Simulation summary

PET-OMat-S (machine-learned potential) gives Pt₃Zn₂Sn (P3̄m1, trigonal) an atomic volume of 16.2 Å3/atom.
r²SCAN gives SrPd₃Si₂ (Imma, orthorhombic) a resistivity–mean free path product along the worst axis of 23.4 ×10⁻¹⁶ Ω m².